Calculated properties

At the r²SCAN+rVV10 level, La$_2$Zr$_2$O$_7$(110) grown on NiSi$_2$(110) (remark: this method missed its lab check) shows an electronic permittivity of the film along the normal of 4.49. At the r²SCAN+rVV10 level, F-43m BN(110) on Fm-3m Pd(100) (remark: this method missed its lab check) shows an electronic permittivity of the film along the normal of 4.48. At the r²SCAN+rVV10 level, AlN(11$\bar{2}$0) grown on Pt(111) (remark: this method missed its lab check) shows an electronic permittivity of the film along the normal of 4.20.